r2SCAN gives Fe5O8 (C2/m) a density of 4.84 g/cc, an E<sub>compound</sub> − E<sub>competing</sub> phases of 72 meV/atom and a cohesive energy E<sub>c</sub> of 5.10 eV/atom. PBEsol gives WIr<sub>2</sub>Ag (No. 123) a density of 18.59 g/cc, an avg. NN distance r<sub>NN</sub> of 2.705 Å, an a of 2.792 Å, a unit-cell edge length c of 7.747 Å and a ⟨d<sub>NN</sub>⟩ (Ag site, 12-fold coordination) of 2.837 Å. PBEsol gives δ-TiCu a density of 6.785 g/cc, an avg. NN distance r<sub>NN</sub> of 2.659 Å, an a of 2.659 Å, a unit-cell edge length c of 3.857 Å and a ⟨d<sub>NN</sub>⟩ (Ti site, 12-fold coordination) of 2.682 Å. Measurements on it find a = 3.14, c = 2.856 Å (δ, L1_0). Measurements on TiCu (amorphous) find a density of 6.25 g/cm³. r²SCAN+rVV10 gives Sr<sub>5</sub>Br<sub>8</sub>Cl<sub>2</sub> (No. 85) a density of 4.20 g/cc, an E<sub>compound</sub> − E<sub>competing</sub> phases of 0 meV/atom and a cohesive energy E<sub>c</sub> of 4.15 eV/atom. r2SCAN predicts that CoO2H (Pnnm) has a density of 5.64 g/cc, an E<sub>compound</sub> − E<sub>competing</sub> phases of 16 meV/atom and a cohesive energy E<sub>c</sub> of 4.42 eV/atom. Experimentally, CoO2H (NaHF2 type, R-3m) has a density of 4.92 g/cm³ (X-ray density, X-ray powder diffraction). r²SCAN+U predicts that ScVCl<sub>2</sub>F<sub>4</sub> (No. 1) has a density of 3.11 g/cc and an E<sub>compound</sub> − E<sub>competing</sub> phases of 95 meV/atom. r²SCAN+rVV10 gives Cs<sub>2</sub>NaBi (No. 225) a density of 4.32 g/cc, an E<sub>compound</sub> − E<sub>competing</sub> phases of 252 meV/atom, a cohesive energy E<sub>c</sub> of 1.59 eV/atom and a total DOS at the Fermi energy of 0.08 per eV per atom. r2SCAN predicts that NaSrRu<sub>8</sub>O<sub>16</sub> (No. 83) has a density of 7.02 g/cc, an E<sub>compound</sub> − E<sub>competing</sub> phases of 40 meV/atom, a cohesive energy E<sub>c</sub> of 5.12 eV/atom and a total DOS at the Fermi energy of 0.30 per eV per atom.